We ran an optimally tuned hybrid (PBE-based) on ordered Mg₀.₅Hg₀.₅Te (I-42d, #122) and found that its tuned amount of Fock exchange in the short range is 31.6 % and its quadratic spread of the Wannier function used to tune the functional is 8.57 Å².

When ZnInAsTe (Pmn2₁, #31) is calculated with an optimally tuned hybrid (PBE-based), the tuned amount of Fock exchange in the short range is 31.8 % and the quadratic spread of the Wannier function used to tune the functional is 3.43 Å².

We ran an optimally tuned hybrid (PBE-based) on ZnAlSbTe (Cc, #9) and found that its tuned amount of Fock exchange in the short range is 30.7 % and its quadratic spread of the Wannier function used to tune the functional is 4.34 Å².

We ran an optimally tuned hybrid (PBE-based) on Sr2YBiO6 (P21/c) and found that its tuned amount of Fock exchange in the short range is 23.1 % and its quadratic spread of the Wannier function used to tune the functional is 1.16 Å².